First-principles data

Compound & Symmetry & Case & Theory & Remark & Result \\
\hline
γ-Li$_3$VO$_4$ & - & - & r2SCAN meta-GGA & - & density of states effective mass for electrons 25 m₀; effective density of states at the conduction band edge at 300 K 3.1e+21 per cm³; ΔE to next CB 0.00 eV; hole effective mass 6.1 m₀; valence band DOS mass 14 m₀; effective density of states in the valence band at 300 K 1.4e+21 per cm³ \\
BaRh$_2$Sn$_2$ & P4/nmm & - & r2SCAN meta-GGA & - & mean atomic volume 23.3 Å^3/atom \\
Ba$_2$Ag$_5$LaSe$_5$S & Cm & (010) in-plane biaxial strain of -0.5% & GGA-PBEsol & - & lowest zone-center optical phonon frequency (negative if imaginary) 34.67 cm⁻¹ \\
CaIrCuZn & R3m & - & MACE-MPA-0 (machine-learned potential) & - & VRH shear modulus G 30.43 GPa; polycrystalline Young's modulus (Hill) 78.67 GPa; elastic modulus C$_{11}$ 149.3 GPa; elastic modulus C$_{12}$ 67.65 GPa; elastic modulus C$_{13}$ 12.99 GPa; elastic modulus C$_{33}$ 107.8 GPa \\
LaTiTeO$_6$ & P312 & - & r2SCAN meta-GGA & - & log-log slope of magnetic moment versus volume 0.70; K 129 GPa \\
CaRh$_2$Ge$_2$ & P4/nmm & (100) surface plane, 8.4 Å thick film & HSE06 hybrid DFT & - & DOS within ~0.2 eV of E$_F$ 0.280 states/eV per atom \\
CuScTiS$_4$ & Imma & n-type carriers & r2SCAN+SOC & The undoped crystal's own electrons and holes change the coefficient by 10 μV/K or more up to 10²⁰ per cm³ at 300 K, up to 10²⁰ at 600 K and up to 10²¹ at 900 K, and the second set's often at heavier doping and lower temperature too. Those values, of which some even have their sign reversed, hang on the overlap, and on giving electrons and holes the same relaxation time. r2SCAN can close a real gap. HSE06 gives these bands a gap of 0.34 eV & peak thermoelectric power factor per relaxation time at 600 K for a thermopower magnitude of 100 μV/K or more 18 ×10¹⁰ W/(m K² s) \\
AgZnAsO4 & I-4 & - & r2SCAN meta-GGA & - & dimensionless Fröhlich coupling strength for electrons 1.86; polaron binding energy for electrons 80 meV; electron polaron mass 0.50 m₀; α$_h$ 5.75; average LO phonon energy 42 meV \\
LiAgPuS$_3$ & P2$_1$/m & - & r2SCAN shifted to the HSE06 gap & - & theoretical absorption onset relative to the band gap 0.28 eV; photon energy at which the direct absorption coefficient reaches 10 μm⁻¹ 1.36 eV; direct contribution to the absorption coefficient at 589 nm 21 per μm; η$_{max}$ of an ideal 0.5 μm thick solar cell (direct transitions only) 23.7 % \\
LaLu0.75Rh0.25O3 & Pnma & random alloy & r2SCAN meta-GGA & - & mean nearest-neighbour Lu–O distance 2.20 Å; mean nearest-neighbour Rh–O distance 2.09 Å \\
Si(001)/NiSi$_2$(001) heterointerface with Te atoms occupying Si sites & - & at a coverage of 1.69 × 10¹⁴ atoms cm⁻² & r2SCAN meta-GGA & a lone dopant may differ; an idealized interface; this method failed its lab check & interface segregation energy with respect to a bulk-like site in NiSi$_2$ -1.23 eV \\
Hf$_2$Cu$_4$ZnAl & P-3m1 & - & r2SCAN meta-GGA & - & mean atomic volume 14.9 Å^3/atom \\
NiRh$_4$Ir & C2/c & - & r2SCAN+SOC & - & Ni orbital moment for magnetization along the b axis 0.049 μ_B \\
PtO$_2$N$_2$ & R-3m & F atom occupying an O lattice site & r2SCAN+rVV10 with HSE06 band edges & - & emission FWHM at 300 K for electron capture in charge state +1 0.43 eV \\
MgMnO3 & Pnma & at 300 K & r2SCAN+U & - & cutoff frequency for 50% of the phonon heat transport in 100 nm grains 120 cm⁻¹; cutoff frequency for 90% of the phonon heat transport in 100 nm grains 377 cm⁻¹ \\
Li3PuO4 & I4/mmm & - & SevenNet-0 (machine-learned potential) & - & lowest zone-center optical phonon frequency (negative if imaginary) 146.9 cm⁻¹ \\